formula; space group; theory; result
Ca2Ni4SnSb3; P-4m2; r2SCAN meta-GGA; "electric field gradient V_zz at Ca 0.68 ×10²¹ V/m²; asymmetry parameter of the electric field gradient at Ca 0.62; magnitude of e²qQ/h at the Ca site 0.666 MHz; frequency of the uppermost Ca NQR line 0.137 MHz; electric field gradient V_zz at Sn -16.4 ×10²¹ V/m²; asymmetry parameter of the electric field gradient at Sn 0.00"
ZrCaGeO5; P-1; r2SCAN meta-GGA; "electric field gradient V_zz at Ca 4.54 ×10²¹ V/m²; asymmetry parameter of the electric field gradient at Ca 0.68; magnitude of e²qQ/h at the Ca site 4.48 MHz; frequency of the uppermost Ca NQR line 0.914 MHz; electric field gradient V_zz at Ge 4.57 ×10²¹ V/m²; asymmetry parameter of the electric field gradient at Ge 0.90"
CaCr2P4O14; P1; r2SCAN+U; "electric field gradient V_zz at Ca 2.84 ×10²¹ V/m²; asymmetry parameter of the electric field gradient at Ca 0.98; magnitude of e²qQ/h at the Ca site 2.80 MHz; frequency of the uppermost Ca NQR line 0.538 MHz"
SrMnP2O8; P-3; r2SCAN+U; "electric field gradient V_zz at Sr 3.75 ×10²¹ V/m²; asymmetry parameter of the electric field gradient at Sr 0.00; magnitude of e²qQ/h at the Sr site 27.7 MHz; frequency of the uppermost Sr NQR line 4.61 MHz; electric field gradient V_zz at Mn -1.19 ×10²¹ V/m²; asymmetry parameter of the electric field gradient at Mn 0.00"
RhEu2SbO7; Imma; r2SCAN meta-GGA; "electric field gradient V_zz at Rh 6.17 ×10²¹ V/m²; asymmetry parameter of the electric field gradient at Rh 0.26; electric field gradient V_zz at Sb 10.1 ×10²¹ V/m²; asymmetry parameter of the electric field gradient at Sb 0.36; magnitude of e²qQ/h at the Sb site 132 MHz; frequency of the uppermost Sb NQR line 38.8 MHz"
Ir8Y3Ca; R3m; r2SCAN meta-GGA; electric field gradient V_zz at Ca -0.02 ×10²¹ V/m²
Pt2Sc2Sr; I4/mmm; r2SCAN meta-GGA; "electric field gradient V_zz at Sr 3.01 ×10²¹ V/m²; asymmetry parameter of the electric field gradient at Sr 0.00; magnitude of e²qQ/h at the Sr site 22.2 MHz; frequency of the uppermost Sr NQR line 3.70 MHz; electric field gradient V_zz at Sc 2.48 ×10²¹ V/m²; asymmetry parameter of the electric field gradient at Sc 0.00"
RbBe2BO3F2; R-3c; r2SCAN meta-GGA; "electric field gradient V_zz at Rb 4.88 ×10²¹ V/m²; asymmetry parameter of the electric field gradient at Rb 0.00; magnitude of e²qQ/h at the Rb site 15.7 MHz; frequency of the uppermost Rb NQR line 7.87 MHz; electric field gradient V_zz at Be -0.164 ×10²¹ V/m²; asymmetry parameter of the electric field gradient at Be 0.00"